When RaCaSe2 (radium calcium selenide) (space group R-3m) is calculated with r²SCAN, the lowest optical-branch frequency at the BZ center (negative for an imaginary mode) is 80.64 1/cm, the average electronic part of the relative permittivity is 4.968, the orientationally averaged refractive index in the long-wavelength limit is 2.229 and the birefringence Δn (ne − no) is 0.031.

When the Rh-Pt compound RhPt3 (space group Pm-3m) is calculated with PBEsol, the lowest optical-branch frequency at the BZ center (negative for an imaginary mode) is 132.1 1/cm.

We ran PBEsol on the Cd-Pt-Sn compound CdPtSn (space group F-43m) and found that its lowest optical-branch frequency at the BZ center (negative for an imaginary mode) is 135.6 1/cm, its λep is 0.369 and its 300 K electron mean free path is 13.28 nm.

When V3Se (vanadium selenide) (space group Pm-3n) is calculated with HSE06, the lowest optical-branch frequency at the BZ center (negative for an imaginary mode) is 157.5 1/cm.

When 4Hb-tantalum disulfide is calculated with HSE06+D3(BJ), the lowest optical-branch frequency at the BZ center (negative for an imaginary mode) is 26.09 1/cm.

When the Ti-Ru-Pt-Al compound TiRu2PtAl2 (space group Cmmm) is calculated with optPBE-vdW, the lowest optical-branch frequency at the BZ center (negative for an imaginary mode) is 105.8 1/cm.

We ran PET-MAD-S 1.6 (machine-learned potential) on HfZrVN3 (hafnium zirconium vanadium nitride) (space group P-6m2) and found that its lowest optical-branch frequency at the BZ center (negative for an imaginary mode) is 78.89 1/cm.

When ScSnIO6 (space group P312) is calculated with r²SCAN, the lowest optical-branch frequency at the BZ center (negative for an imaginary mode) is 47.59 1/cm.

We ran PBEsol on In2C3N6 (space group C2/m) and found that its lowest optical-branch frequency at the BZ center (negative for an imaginary mode) is 82.53 1/cm.

We ran LDA on CaSb2S3O (space group Cm) and found that its lowest optical-branch frequency at the BZ center (negative for an imaginary mode) is -55.88 1/cm.

We ran PET-MAD-S 1.6+D3(BJ) (machine-learned potential) on SbNbO4 (space group Cmc21) (+1.6% biaxial strain in the (001) plane) and found that its lowest optical-branch frequency at the BZ center (negative for an imaginary mode) is 34.07 1/cm.

We ran r²SCAN on Ra2LaBiO6 (radium lanthanum bismuth oxide) (space group C2/m) and found that its lowest optical-branch frequency at the BZ center (negative for an imaginary mode) is 34.71 1/cm, its average electronic part of the relative permittivity is 4.500 and its orientationally averaged refractive index in the long-wavelength limit is 2.121.

When InAlNSb (space group P2221) is calculated with MACE-MPA-0 (machine-learned potential), the lowest optical-branch frequency at the BZ center (negative for an imaginary mode) is 31.50 1/cm.

We ran SevenNet-l3i5+D3(BJ) (machine-learned potential) on Cd6HgSe3Te4 (space group R3m) and found that its lowest optical-branch frequency at the BZ center (negative for an imaginary mode) is 13.68 1/cm.

We ran PBEsol on Lu3O4Br (space group P4/mmm) and found that its lowest optical-branch frequency at the BZ center (negative for an imaginary mode) is -47.39 1/cm, its average electronic part of the relative permittivity is 4.677, its orientationally averaged refractive index in the long-wavelength limit is 2.163 and its birefringence Δn (ne − no) is -0.202.

When the Zr-Cu-Sn compound Zr2CuSn (space group P4/mmm) (on the lattice of Ti2CuSn) is calculated with HSE06, the lowest optical-branch frequency at the BZ center (negative for an imaginary mode) is 149.2 1/cm.

We ran PBEsol on PdCu2 (space group C2/m) (at 8 GPa) and found that its lowest optical-branch frequency at the BZ center (negative for an imaginary mode) is 119.5 1/cm.

When the Au-Ag-Al compound Au2AgAl (space group Cmmm) is calculated with PBEsol, the lowest optical-branch frequency at the BZ center (negative for an imaginary mode) is -40.61 1/cm.

When FeC2N2S2 (space group C2/m) (+0.75% uniaxial strain along [100]) is calculated with r2SCAN+rVV10 (remark: not the ground state), the lowest optical-branch frequency at the BZ center (negative for an imaginary mode) is 125.5 1/cm.

We ran PET-OMat-S (machine-learned potential) on the Ag-In-Sn compound AgInSn (space group P6_3mc) and found that its lowest optical-branch frequency at the BZ center (negative for an imaginary mode) is 40.61 1/cm.

We ran r²SCAN on calcium pyrovanadate (space group C2/m) and found that its lowest optical-branch frequency at the BZ center (negative for an imaginary mode) is 119.4 1/cm, its isotropic average of the lattice thermal conductivity tensor at 300 K is 3.908 W m-1 K-1 and its average lattice thermal conductivity of the isotopically pure crystal at 300 K is 3.917 W m-1 K-1.

We ran r2SCAN+D3(BJ) on C2H3CuClN (space group P21/m) and found that its lowest optical-branch frequency at the BZ center (negative for an imaginary mode) is 21.10 1/cm.

When ordered Cd0.25Hg0.75O (space group Pm) is calculated with HSE06+D3(BJ), the lowest optical-branch frequency at the BZ center (negative for an imaginary mode) is -40.32 1/cm.

When the V-Mo-Ru compound V3Mo2Ru (space group P4/mmm) is calculated with PBEsol, the lowest optical-branch frequency at the BZ center (negative for an imaginary mode) is 100.0 1/cm, the ab-plane electron-phonon resistivity at 300 K is 9.322 micro-ohm cm, the e-ph resistivity at 300 K (I ∥ c) is 13.24 micro-ohm cm, the λep is 0.433 and the 300 K electron mean free path is 8.394 nm.

When CdMn2TiO6 (space group R3) is calculated with r²SCAN, the lowest optical-branch frequency at the BZ center (negative for an imaginary mode) is 123.7 1/cm.

We ran HSE06 on Nb2PdSi2 (niobium palladium silicide) (space group Immm) (-1.5% uniaxial strain along [100]) and found that its lowest optical-branch frequency at the BZ center (negative for an imaginary mode) is 95.79 1/cm.

When GaAl3PAs3 (space group Cm) is calculated with r2SCAN+D3(BJ), the lowest optical-branch frequency at the BZ center (negative for an imaginary mode) is 73.75 1/cm, the average electronic part of the relative permittivity is 8.571 and the orientationally averaged refractive index in the long-wavelength limit is 2.928.

When In3PTe2 (space group I4/mmm) is calculated with r²SCAN (remark: doubtful: it relaxed to a cell whose proportions differ from the given one's by over 8%), the lowest optical-branch frequency at the BZ center (negative for an imaginary mode) is 35.32 1/cm.

When V2ZrN (vanadium zirconium nitride) (space group Cmmm) is calculated with MACE-MPA-0 (machine-learned potential), the lowest optical-branch frequency at the BZ center (negative for an imaginary mode) is 133.7 1/cm.

We ran rVV10 on BCl (space group P4_2/nmc) (at 0.5 GPa) and found that its lowest optical-branch frequency at the BZ center (negative for an imaginary mode) is 29.74 1/cm.

When AlNi4Sb (space group F-43m) is calculated with PET-OMat-S (machine-learned potential), the lowest optical-branch frequency at the BZ center (negative for an imaginary mode) is -108.0 1/cm.

We ran PBEsol on the Ba-Pd compound Ba2Pd (space group I4/mmm) and found that its lowest optical-branch frequency at the BZ center (negative for an imaginary mode) is 33.68 1/cm.